Calculated properties

K2SrThS4 [P2/m] | r2SCAN+rVV10 | K0 41 GPa
La2Pd6AsP [Pmmn] | r2SCAN | magnitude of CQ(As) 31.4 MHz | position of the highest-frequency peak in the arsenic NQR spectrum 18.0 MHz | main component Vzz of the EFG tensor at P 0.74 ×10²¹ V/m² | electric field gradient asymmetry η at the phosphorus nucleus 0.21
NbRu2Pt [P4/mmm], +1.12% shear strain between [100] and [001] | r2SCAN | electronic DOS in a window of about ±0.2 eV centered on the Fermi energy 0.702 states/eV per atom | Fermi-surface average of vF 4.905 10⁵ m/s | strain energy 1.276 meV/atom | tangential stress 2.478 GPa
ScZrTaO6 [P4_2nm] | r2SCAN shifted to the HSE06 gap | no(589 nm) 2.10 | c-axis refractive index at 589 nm 2.21
Sr3GaP3 [Pnma] | r2SCAN+rVV10 | energy above the hull (EAH) 24 meV/atom | cohesive energy (E_coh) 3.96 eV/atom | calculated density 3.88 g/cm3
PuIr3B2 [P6/mmm] | r2SCAN | 450 nm reflectance 46 % | 550 nm reflectance 45 % | 633 nm reflectance 49 % | 650 nm reflectance 50 %
Ba2RuO5 [I4mm] | r2SCAN | ion-clamped dielectric constant 4.29 | ε_ion 6.83 | refractive index n 2.07 | double refraction 0.087 | normal-incidence reflectance below the band gap 0.121 | αel 17.4 Å³ per formula unit
Mn2GeSe5 [P-3] | r2SCAN+rVV10 | theoretical band gap Eg 0.00 eV
Sr3Cu4Ga2 [C2/m] | r2SCAN | Sr-4d N(EF) per eV per Sr atom 0.48 | Cu-3d N(EF) per eV per Cu atom 0.11 | Ga-4s N(EF) per eV per Ga atom 0.036 | Ga-4p N(EF) per eV per Ga atom 0.72
I-AuBr [I4_1/amd] | HSE06 | theoretical band gap Eg 2.45 eV
CePt2GeSi [P4/nmm] | r2SCAN | per-atom electron population of the occupied Ce(5d) states 2.2 | mean energy of the filled cerium 5d states measured from the Fermi level -2.97 eV | per-atom electron population of the occupied Ce(4f) states 1.2 | mean energy of the filled cerium 4f states measured from the Fermi level -0.51 eV | per-atom electron population of the occupied Pt(5d) states 8.9 | mean energy of the filled platinum 5d states measured from the Fermi level -4.18 eV
Sc4Pd3Pt2 [C2/m] | r2SCAN | L* 72 | color coordinate a* 2 | CIELAB b* 8 | C* (CIELAB color) 9
Sn(SCN)F [Pnma] | r2SCAN+rVV10 | C–N nearest-neighbor distance 1.18 angstrom | C–S nearest-neighbor distance 1.62 angstrom | Sn–N nearest-neighbor distance 2.20 angstrom | Sn–F nearest-neighbor distance 2.22 angstrom
TlCdMnCl5 [C2/c] | r2SCAN+U+rVV10 | mean atoms-in-molecules (AIM) basin volume for Tl 31.5 Å^3 | mean atoms-in-molecules (AIM) basin volume for Cd 16.0 Å^3 | mean atoms-in-molecules (AIM) basin volume for Mn 14.2 Å^3 | mean atoms-in-molecules (AIM) basin volume for Cl 31.7 Å^3
YSb2 [Pnma] | r2SCAN+rVV10 | unscreened free-carrier plasma energy ħω_p 3.26 eV | minimum unscreened plasma energy over polarizations 1.96 eV | lowest volume plasmon energy Ep 15.26 eV | opaque-surface solar absorptance α_sol 47 % | daylight transmittance of a 10 nm film 18 % | width of the hyperbolic frequency range 0.00 eV
Ca2Mg7 [R-3m] | r2SCAN | E_f -0.06 eV/atom